Simulation summary

With rVV10, we obtain for KGaSSe (C2/m) a conventional cell volume (16 atoms) of 424.7 Å³ and a volume per atom of 26.55 Å³.
With rVV10, we obtain for HfTe5 (Cm) a unit cell volume (Z = 2) of 400.6 Å³.
With MACE-MPA-0 (machine-learned potential), we obtain for Hg3Cd2S5 (R3m) a cell volume (hexagonal axes) of 804.2 Å³ and a number of formula units Z of 3.
With r2SCAN, we obtain for Ni2CoSc3 (P4/mmm) (remark: doubtful) a conventional cell volume of 93.62 Å³ and a number of formula units Z of 1.
Calculations on CrAu2MgF7 (Imma) with PBE+U yield a unit cell volume of 640.2 Å³ and a number of atoms in the cell of 44.
With PET-MAD-S 1.6 (machine-learned potential), we obtain for NiSrSO2 (Cmcm) a volume of the conventional unit cell of 300.4 Å³, a number of atoms in the cell of 20 and a volume per atom of 15.02 Å³.
Calculations on Zn3Ag2Sm (P6/mmm) with r2SCAN yield a unit cell volume (Z = 1) of 109.6 Å³ and a volume per atom of 18.26 Å³.
Calculations on Mn3Pd3AsP2 (P-6) with PBEsol yield a cell volume (9 atoms) of 125.4 Å³.
With PET-OMat-S+D3(BJ) (machine-learned potential), we obtain for Cd7S2Se2Te3 (R3m) a unit cell volume (hexagonal axes, 42 atoms) of 1264 Å³.
With SevenNet-0 (machine-learned potential), we obtain for In2Sc2YN5 (R3m) a conventional cell volume (hexagonal axes, Z = 3) of 382.1 Å³.
With PBEsol, we obtain for SnPbMgSe3 (P3m1) a unit cell volume of 151.0 Å³ and a number of formula units Z of 1.
With r2SCAN, we obtain for Zn3MoO6 (P3) a volume of the unit cell (Z = 7) of 1220 Å³ and a volume per atom of 17.43 Å³.
Calculations on Ga6Cd4O12S (I-43m) with PBEsol yield a cell volume V of 739.0 Å³ and a number of formula units Z of 2.
Calculations on Sn3VSe8 (P-3m1) with rev-vdW-DF2 yield a cell volume (12 atoms) of 296.1 Å³.
With r2SCAN, we obtain for RbGdN4H8 (C2/c) a unit cell volume of 666.4 Å³ and a number of formula units Z of 4.
Calculations on Nb2TaP3 (Fdd2) with PBE yield a volume of the unit cell (48 atoms) of 765.1 Å³ and a volume per atom of 15.94 Å³.